| Compound | Symmetry | Functional | Result |
|---|---|---|---|
| SnU₂Rb₂Se₆ | C2/m | r2SCAN+rVV10 | plasma frequency 0.46 eV; Fermi velocity v_F (rms) 1.26 ×10⁵ m/s; ρ_0 × λ 317 ×10⁻¹⁶ Ω m²; plasma frequency along the direction where it is lowest 0.02 eV; maximum plasma frequency 0.69 eV; resistivity × MFP along the best axis 147 ×10⁻¹⁶ Ω m² |
| CuBa₂NaO₄ | P4/mmm | r2SCAN shifted to the HSE06 gap | calculated absorption onset relative to the band gap 0.60 eV; direct optical absorption onset E_onset at 10 μm⁻¹ 3.07 eV; optical absorption coefficient for vertical transitions at a wavelength of 589 nm 0.00 per μm; ideal solar cell efficiency for a 0.5 μm thick absorber with direct absorption only 7.4 % |